{"compound": "orthorhombic Bi2In2AuAg", "space_group": "F222", "method": "vdW-DF-C09", "unit cell volume [Å³]": 595.2, "number of formula units Z": 4, "volume per atom [Å³]": 24.80}
{"compound": "triclinic Au4Se4Br3Cl", "space_group": "P1", "method": "PET-MAD-S 1.6 (machine-learned potential)", "unit cell volume [Å³]": 349.4, "number of formula units Z": 1}
{"compound": "Rh2PtCoAl4", "space_group": "R-3m", "method": "HSE06", "unit cell volume (hexagonal axes) [Å³]": 317.1, "number of formula units Z": 3}
{"compound": "hexagonal ZnPtZr", "space_group": "P-62m", "method": "PBEsol", "unit cell volume [Å³]": 153.1, "number of formula units Z": 3, "volume per atom [Å³]": 17.01}
{"compound": "tetragonal Zn3Cd2Te5", "space_group": "I-4m2", "method": "r²SCAN+D3(BJ)", "unit cell volume (20 atoms) [Å³]": 611.1}
{"compound": "tetragonal ZrHfN2", "space_group": "P4/mmm", "method": "PBE", "unit cell volume (4 atoms) [Å³]": 47.66}
{"compound": "Ca2SiO4", "space_group": "Pbam", "method": "rigid-ion Morse (force field)", "unit cell volume [Å³]": 161.9, "number of formula units Z": 2}
{"compound": "orthorhombic MnLi2PO3N", "space_group": "Pmn21", "method": "r²SCAN+rVV10", "unit cell volume [Å³]": 164.2, "number of formula units Z": 2, "volume per atom [Å³]": 10.26}
{"compound": "Cu2MnSnOSe3", "space_group": "Cm", "method": "r²SCAN", "unit cell volume (Z = 2) [Å³]": 326.6}
{"compound": "orthorhombic Zn2Sc2Ba", "space_group": "Cmmm", "method": "HSE06", "unit cell volume [Å³]": 276.2, "number of atoms in the cell": 10, "volume per atom [Å³]": 27.62}
{"compound": "cubic IrZr3", "space_group": "Pm-3n", "method": "SOGGA", "unit cell volume [Å³]": 152.0, "number of atoms in the cell": 8}
{"compound": "Li3AgF4", "space_group": "R-3m", "method": "SevenNet-l3i5+D3(BJ) (machine-learned potential)", "unit cell volume (hexagonal axes, 24 atoms) [Å³]": 230.2, "volume per atom [Å³]": 9.592}
{"compound": "B2 NbRu", "space_group": "Pm-3m", "method": "PBEsol", "unit cell volume (Z = 1) [Å³]": 30.88}
{"compound": "tetragonal HgPd", "space_group": "I41/amd", "method": "r²SCAN", "unit cell volume (8 atoms) [Å³]": 140.5}
{"compound": "monoclinic V3(PO4)2 (vanadium(II) phosphate)", "space_group": "P21/c", "method": "r²SCAN+U", "unit cell volume [Å³]": 301.3, "number of formula units Z": 2}
{"compound": "CsTlTa2O6", "space_group": "P4mm", "method": "PBEsol", "unit cell volume (10 atoms) [Å³]": 167.1, "volume per atom [Å³]": 16.71}
{"compound": "monoclinic MnBe2N2", "space_group": "C2/c", "method": "PBE", "unit cell volume [Å³]": 164.4, "number of atoms in the cell": 20}
{"compound": "CsLaP2S6", "space_group": "P21/c", "method": "r²SCAN", "unit cell volume (40 atoms) [Å³]": 1084, "volume per atom [Å³]": 27.09}
{"compound": "Cu6InGe", "space_group": "P-6m2", "method": "r²SCAN", "unit cell volume (8 atoms) [Å³]": 105.2}
{"compound": "orthorhombic K2SiP2", "space_group": "Ibam", "method": "r²SCAN+rVV10", "unit cell volume (Z = 4) [Å³]": 532.8}
{"compound": "orthorhombic MnCoKF6", "space_group": "Imma", "method": "PBE+U", "unit cell volume [Å³]": 571.7, "number of formula units Z": 4}
{"compound": "orthorhombic BiNiCoLa2", "space_group": "Pbam", "method": "PBE", "unit cell volume [Å³]": 476.6, "number of atoms in the cell": 20}
{"compound": "hcp Ru", "space_group": "P63/mmc", "method": "PET-MAD-S 1.6 (machine-learned potential)", "unit cell volume (2 atoms) [Å³]": 27.03}
{"compound": "cubic Al2Y6N", "space_group": "Fm-3m", "method": "r²SCAN", "unit cell volume (Z = 4) [Å³]": 885.5, "volume per atom [Å³]": 24.60}